Calculated properties

## La3 Ni2 Rh7 (space group R-3m, #166)
r2SCAN results
orbital-resolved DOS at EF for La 5d (eV⁻¹ per La atom): 0.26
orbital-resolved DOS at EF for La 4f (eV⁻¹ per La atom): 0.049
orbital-resolved DOS at EF for Ni 3d (eV⁻¹ per Ni atom): 0.96
orbital-resolved DOS at EF for Rh 4d (eV⁻¹ per Rh atom): 0.84